Calculated properties

C15 HoAl2 / PBEsol (remark: 4f moments left out) / magnetic moment 0.00 μB/formula unit
Li3PaO4 (I4/mmm, tetragonal) / HSE06 / magnetic moment 0.00 μB/formula unit